Within DFT (PBEsol), orthorhombic ordered ScCu2Al2.5Ga0.5 (Cmmm) is found to have a unit cell volume (24 atoms) of 368.7 Å³.
Within r²SCAN+U, CsZnVP6O18 (P1) is found to have a unit cell volume of 399.6 Å³ and a number of atoms in the cell of 27.
Within DFT (r2SCAN), orthorhombic BaSr3O8 (Pmm2) is found to have a unit cell volume of 221.4 Å³, a number of formula units Z of 1 and a volume per atom of 18.45 Å³.
MoTa2Nb4 (C2/m) was studied in DFT (PBEsol), where its unit cell volume (14 atoms) equals 240.4 Å³.
orthorhombic Ba2AgCd (Amm2) was studied in DFT (r2SCAN), where its unit cell volume equals 307.3 Å³, its number of atoms in the cell equals 8 and its volume per atom equals 38.41 Å³.
Within PET-OMAD-S (machine-learned potential), triclinic CaZrPbO5 (P-1) is found to have a unit cell volume (16 atoms) of 225.4 Å³.
Within DFT (PBEsol), Au5Ag (P4/mmm) is found to have a unit cell volume of 101.6 Å³ and a number of formula units Z of 1.
La6InPb2 (P-62m) was studied in hybrid DFT (HSE06), where its unit cell volume (9 atoms) equals 310.9 Å³.
Within DFT (r2SCAN), cubic Al4As3N (Pm-3m) is found to have a unit cell volume of 127.6 Å³, a number of atoms in the cell of 8 and a volume per atom of 15.94 Å³.
Rh (R-3m) was studied in DFT (r2SCAN), where its unit cell volume (hexagonal axes, 9 atoms) equals 124.2 Å³.
tetragonal SrCaS2 (P4/mmm) was studied in PET-OMat-S (machine-learned potential), where its unit cell volume equals 102.8 Å³ and its number of formula units Z equals 1.
rhombohedral ScAcO3 (R-3c) was studied in DFT (r2SCAN), where its unit cell volume (hexagonal axes, Z = 6) equals 415.8 Å³.
Within vdW-DF-C09, Cu2ZnSnO4 (P4mm) (remark: doubtful: it relaxed to a cell whose proportions differ from the given one's by over 8%) is found to have a unit cell volume (8 atoms) of 105.5 Å³.
B1 lithium chloride was studied in PBE+D3(BJ), where its unit cell volume equals 127.6 Å³ and its number of formula units Z equals 4.
Within r²SCANh, Hf2ZrN4 (Cmcm) is found to have a unit cell volume of 334.0 Å³, a number of atoms in the cell of 28 and a volume per atom of 11.93 Å³.
Within MACE-MPA-0 (machine-learned potential), trigonal RhPd2 (P-3m1) is found to have a unit cell volume (Z = 1) of 45.09 Å³.
Within r²SCAN+U, rhombohedral ZnFe2TcO6 (R3) is found to have a unit cell volume (hexagonal axes) of 314.7 Å³ and a number of atoms in the cell of 30.
tetragonal lithium calcium germanate (I-42m) was studied in hybrid DFT (HSE06), where its unit cell volume (16 atoms) equals 174.1 Å³ and its volume per atom equals 10.88 Å³.
tetragonal ordered Rb0.75K0.25NaS (I4mm) was studied in DFT (r2SCAN), where its unit cell volume (24 atoms) equals 655.9 Å³.
Within DFT (PBEsol), tetragonal Hf2FeSi (I-4m2) is found to have a unit cell volume (16 atoms) of 259.5 Å³ and a volume per atom of 16.22 Å³.
Ga8Al2N4As5P (Pm) was studied in DFT (r2SCAN), where its unit cell volume equals 353.9 Å³ and its number of atoms in the cell equals 20.
Cs4KS5 (Cm) was studied in DFT (r2SCAN), where its unit cell volume (40 atoms) equals 1681 Å³.
C54 TiGe2 (Fddd) was studied in hybrid DFT (HSE06), where its unit cell volume (Z = 8) equals 376.2 Å³ and its volume per atom equals 15.68 Å³.
Within DFT (r2SCAN), TiZr2V (F-43m) (remark: doubtful) is found to have a unit cell volume (Z = 4) of 321.0 Å³ and a volume per atom of 20.06 Å³.
Within DFT (LDA), CaBePH (P3m1) is found to have a unit cell volume (4 atoms) of 50.45 Å³ and a volume per atom of 12.61 Å³.
triclinic BaCaGe4S10 (P1) was studied in SevenNet-l3i5 (machine-learned potential), where its unit cell volume equals 385.8 Å³ and its number of formula units Z equals 1.
monoclinic K3SrF5 (P2_1/m) was studied in DFT (r2SCAN), where its unit cell volume equals 1328 Å³ and its number of formula units Z equals 8.
tetragonal PdPtGe (I-4m2) was studied in DFT (PBE), where its unit cell volume (6 atoms) equals 102.8 Å³.
Within WC, Li2BeSi (F-43m) is found to have a unit cell volume (16 atoms) of 189.4 Å³ and a volume per atom of 11.84 Å³.
tetragonal PdNi2Ga (P4/mmm) was studied in HSE03 (remark: doubtful: it relaxed to a cell whose proportions differ from the given one's by over 8%), where its unit cell volume equals 51.71 Å³ and its number of atoms in the cell equals 4.
Within r²SCAN+rVV10, orthorhombic C8H20Cl3NPd (Immm) is found to have a unit cell volume (Z = 4) of 1346 Å³ and a volume per atom of 10.20 Å³.
monoclinic Ta2W2Mo (C2/m) was studied in HSE03+SOC, where its unit cell volume equals 165.0 Å³ and its number of atoms in the cell equals 10.